Zr3GeAs2 [Immm, orthorhombic] | r2SCAN | average QTAIM charge of Zr: 1.65 e | average QTAIM charge of Ge: -1.66 e | average QTAIM charge of As: -1.64 e
Na2Tl3GaBr6 [C2/m, monoclinic] | r²SCAN+rVV10 | average QTAIM charge of Na: 0.88 e | average QTAIM charge of Tl: 0.66 e | average QTAIM charge of Ga: 0.66 e | average QTAIM charge of Br: -0.73 e